First-principles data

When a dilute Mn solute in ErP in Fm-3m is calculated with r2SCAN (remark: it replaces Er; 4f moments left out), the heat of solution at saturation is 1.47 eV, the change of volume is -7.2 Å³ per solute atom and the solute moment is 4.2 μB.